First-principles data

Crystal & Symmetry & System & Theory & Remark & Result \\
\hline
C6H11O5N & #1 & - & r2SCAN+rVV10 & - & first-order pressure coefficient of the electronic gap -61.5 meV/GPa; theoretical volume deformation potential of the band gap a_V 1.38 eV; theoretical logarithmic volume derivative of the minimum direct bandgap 1.44 eV; bulk modulus 22.5 GPa \\
NaCuThS3 & #63 & - & r²SCAN & - & G 19.2 GPa; Young's modulus 49.4 GPa; Poisson ratio 0.29; ρ 5.06 g/cm3; bulk modulus 33.9 GPa; universal anisotropy index A^U 3.9 \\
Sr3Si2As4 & #15 & Si monovacancy (V_Si), in the growth that favours it most & r2SCAN+rVV10 with HSE06 band edges & further charges may be stable & defect formation energy at mid-gap 1.86 eV \\
Mg2Ni4SnSb & #123 & - & r²SCAN & - & decomposition energy (negative if stable) 71 meV atom⁻¹; DOS at the Fermi level 0.44 per eV per atom \\
1L GeSe/RuO2(110) interface & - & - & r2SCAN+rVV10 with HSE06 band edges & the sheet didn't stay whole; this method failed a lab check: a barrier's change between two contacts, against spectra & electron injection barrier 1.109 eV; hole injection barrier 0.761 eV \\
CeBiSe2F2 & R-3m & - & r²SCAN & - & valence-band separation E_v1 − E_v2 within the VBM spin channel 0.75 eV; energy spacing ΔE between the α- and β-spin valence-band tops 0.76 eV \\
Mg2HgSSe2 & P3m1 & - & N12 & - & bulk modulus B 50 GPa \\
SmYbSe3 & #63 & - & r2SCAN+rVV10 & - & L* 55; a* coordinate in CIELAB color space -1; b* coordinate in CIELAB colour space -1; CIELAB chroma 1 \\
Ba5Pt2Au5 & #12 & - & r²SCAN & - & number of electrons in occupied 5p states per Ba atom 6.0; centroid of the occupied Ba 5p PDOS (E_F = 0) -14.01 eV; number of electrons in occupied 5d states per Pt atom 9.5; centroid of the occupied Pt 5d PDOS (E_F = 0) -2.49 eV; number of electrons in occupied 5d states per Au atom 9.8; centroid of the occupied Au 5d PDOS (E_F = 0) -4.50 eV \\
GaAl3O6 & #148 & N at the O position (N_O), site 18f at 0.01 0.71 0.37 & HSE & further charges may be stable & (+2/+3) triple donor level above the valence band 1.11 eV; (+2/+3) triple donor level below the conduction band 5.77 eV; (0/+2) transition level above the valence band 1.33 eV; (0/+2) transition level below the conduction band 5.56 eV; (−1/0) acceptor level above the valence band 2.60 eV; (−1/0) acceptor level below the conduction band 4.28 eV \\
GdGa0.875V0.125O3 & #62 & random solid solution & r2SCAN+U & - & mixing enthalpy ΔH_mix 1.2 meV atom⁻¹; symmetric Margules parameter W 0.053 eV per shared site; total spin moment per atom 1.35 μB/atom; ρ 8.04 g/cm3; relative volume of mixing ΔV_mix/V_Vegard 0.0 % \\
tetragonal InTe & - & +2.4% uniaxial strain along [001] & SCAN & - & strong-absorption onset (α = 10 μm⁻¹) 1.810 eV; reflectance at 589 nm 43.21 %; refractive index n (λ = 589 nm) 4.674; k (589 nm) 0.853; refractive index n (λ = 193 nm) 0.987; k (193 nm) 2.135 \\
CaSc2Au3 & P4/mmm & - & r²SCAN & - & unsigned quadrupole coupling constant (QCC) of Sc 3.86 MHz; max. NQR freq. (Sc) 0.828 MHz \\
La3Mg2 & #139 & - & r²SCAN & - & principal component of the electric field gradient at the magnesium site -0.02 ×10²¹ V/m² \\
CdTiWO6 & #149 & - & GW (G0W0 from r2SCAN) & - & theoretical band-gap energy 4.33 eV \\
LaSb (1 1 0) surface & #123 & 14.6 Å film & r²SCAN & doubtful & electron work function 3.43 eV \\
Ca19Ag8N7 (1 1 1) surface & #225 & Ca6Ag3-terminated, with 3 N beneath & r²SCAN & - & electron work function 3.28 eV \\
Cs2VO(P2O7) & #62 & - & r2SCAN+U & - & first-order pressure coefficient of the electronic gap 22.9 meV/GPa; theoretical volume deformation potential of the band gap a_V -0.68 eV; theoretical logarithmic volume derivative of the minimum direct bandgap -0.68 eV; d ln μ/d ln V of the magnetic moment μ 0.06; bulk modulus 29.6 GPa \\
V7Pt & #229 & - & GGA-PBEsol & - & electrical resistivity at 300 K 16.7 μΩ·cm \\
Rb2TeO2F4 & #87 & - & r²SCAN & - & heat of formation -2.27 eV/atom \\
Sr2MgWO6 & I4/m & Li on Mg's site & r2SCAN with HSE06 band edges & - & number of unpaired electrons per defect of charge +2 1; number of unpaired electrons per defect of charge +1 0.00; number of unpaired electrons per defect of charge -1 0.00 \\
Sc3WO7 & C2221 & (001) surface, ending in 2 O over ScW, from the bulk band edges & r2SCAN+U & - & surface EA 3.48 eV \\
Zr10Ga6N (10-10) surface & #162 & terminated by 2 Ga, with 2 Zr beneath & r²SCAN & - & half the trace of the surface stress tensor (tensile positive) 2.5 N/m \\
CaGaSi & #109 & - & r²SCAN & - & unscreened plasma frequency 4.41 eV; root-mean-square Fermi velocity 6.79 ×10⁵ m/s; interconnect figure of merit ρλ 17.6 ×10⁻¹⁶ Ω m²; ħω_p,min 4.27 eV; max. plasma freq. 4.48 eV; ρλ product along the best axis 17.2 ×10⁻¹⁶ Ω m² \\
CuGaO2(01-12)/cubic GeTe(100) interface & - & - & r2SCAN+rVV10 with HSE06 band edges & - & hole barrier from CuGaO2 into GeTe -1.17 eV; electron barrier from GeTe into CuGaO2 0.990 eV \\
MnPt5Bi & #123 & - & r²SCAN & - & unscreened free-carrier plasma energy ħω_p 4.64 eV; lowest bare plasma energy over all polarisations 4.58 eV; ħω of the lowest plasmon 20.37 eV; localised surface plasmon Q factor (−ε_1/ε_2) for 633 nm light 0.28; solar absorptance at zero transmittance 33 %; fraction of daylight transmitted by a 10-nm-thick film 15 % \\
Sr2CoGe & #160 & +2% uniaxial strain along [0001], other dimensions held & HSE & doubtful & average Fermi velocity 3.736 10⁵ m/s \\
Ca3AgAl3Ge2 & #189 & - & r²SCAN & - & wavelength of the dip in R(λ) 700 nm; reflectance at the dip minimum 49 % \\
Cu3O2(O2) & #15 & - & r2SCAN+U+rVV10 & - & V/N 10.0 Å3/atom \\
Ti8C5(01-12)/CdSnAs2(100) interface & - & - & r2SCAN+rVV10 & this method failed a lab check: work of separation & work per unit area to separate the interface into two free surfaces 2.14 J/m² \\
In4AlAsSb4 (1 0 0) surface & #44 & 9.0 Å film & vdW-DF & - & theoretical band-gap energy 0.76 eV \\
CaBiGa2O6 & R3 & - & r²SCAN & - & heat of formation -1.99 eV/atom \\